Simulation summary

| Crystal | Space group | System | Functional | S<sub>1</sub> exciton binding energy (BSE) [eV] | Offset above S<sub>1</sub> of the lowest singlet exciton that is not optically dark [meV] | Energy of the lowest singlet exciton relative to the lowest triplet [meV] |
|---|---|---|---|---|---|---|
| monoclinic KSbP<sub>2</sub>S<sub>6</sub> | P2<sub>1</sub>, monoclinic | gap: HSE06 | the Bethe-Salpeter equation (on r²SCAN's bands) | 0.372 | 0.000 | 132.3 |